Calculated properties

When BiCd2InO6 (R3) is calculated with r²SCAN, the formation energy relative to the convex hull is 0.0 meV atom⁻¹, the cohesive energy (E_coh) is 3.71 eV atom⁻¹, the density ρ is 7.86 g cm⁻³ and the ΔHf (incl. SOC) is -1.279 eV atom⁻¹.

We ran r²SCAN on Mg₂PtSn₂ (C2/m, No. 12) and found that its modulus of rigidity (G) is 15.2 GPa, its Young's modulus is 41.9 GPa, its Poisson's ratio (μ) is 0.38, its density ρ is 7.26 g cm⁻³, its B is 55.8 GPa and its universal anisotropy factor AU is 5.5.

When Zr₂SnN (R-3m, No. 166) is calculated with PET-MAD-S 1.6 (machine-learned potential), the lowest ω_opt(Γ) (< 0 if imaginary) is 77.76 cm^-1.

We ran HSE06 on a V_Cd center in Hg₂Cd₂ZnSe₅ (I-4m2, No. 119) (remark: further charges may be stable) and found that its charge-state transition level (0/2+) referenced to the VBM is 0.38 eV, its charge-state transition level (0/2+) under the CBM is 0.40 eV, its charge-state transition level (2−/0) referenced to the VBM is 0.46 eV and its charge-state transition level (2−/0) under the CBM is 0.33 eV.